Calculated properties

PBE+D3(BJ) run on CuAl2SiO6 in P-3m1 (remark: another spin order may be lower) finished: total spin moment = 1.01 μB per formula unit